{"compound": "Ag2Cl", "space_group": "P-3m1", "method": "r²SCAN", "cell volume (Z = 1) [Å³]": 58.29}
{"compound": "Pd3PtGe2Si2", "space_group": "Pm, monoclinic", "method": "GGA-PBE", "cell volume [Å³]": 128.4, "number of atoms in the cell": 8}